| compound | space group | functional | result |
|---|---|---|---|
| HfTa2Zn3 | P4/mmm | HSE | volume of the conventional unit cell 99.70 Å³; number of atoms in the cell 6 |
| lanthanum manganese antimonide (La4Mn3Sb8) | I-42m, no. 121 | r2SCAN+rVV10 | volume of the conventional unit cell 834.9 Å³; number of formula units Z 2 |